KBa$_{2}$I$_{5}$ (space group P2$_{1}$/c, No. 14) | r2SCAN+rVV10 | net spin moment 0.00 μB/atom
Fe10CoPd (space group C2/m) | r2SCAN | net spin moment 2.49 μB/atom
CoO$_{2}$ (space group C2/m, No. 12) | r2SCAN+U | net spin moment 0.00 μB/atom
CoMn (space group P3m1, No. 156) | MS-PBEl | net spin moment 0.89 μB/atom
CsErS2 (space group R-3m), +2.4% biaxial strain in the (0001) plane, other dimensions held | LDA+U | net spin moment 0.75 μB/atom
Sr$_{2}$MnBr$_{6}$ (space group R$\bar{3}$, No. 148), at the lattice parameters of Ca$_{2}$MnBr$_{6}$ | vdW-DF-C09 | net spin moment 0.56 μB/atom
NiRuF5 (space group C2/c) | r2SCAN+U | net spin moment 0.00 μB/atom
BaCuF$_{6}$ (space group R$\bar{3}$m, No. 166) | r2SCAN | net spin moment 0.12 μB/atom
Ti$_{3}$Mn$_{4}$FeCo$_{4}$Ge$_{4}$ (space group R3m, No. 160) | r2SCAN | net spin moment 0.25 μB/atom
perovskite NaCoF$_{3}$ | r2SCAN+U | net spin moment 0.00 μB/atom
CsKCuCl4 (space group P21/m) | r2SCAN+U+rVV10 | net spin moment 0.00 μB/atom
TlBS2 (space group R-3c) | r2SCAN+rVV10 | net spin moment 0.00 μB/atom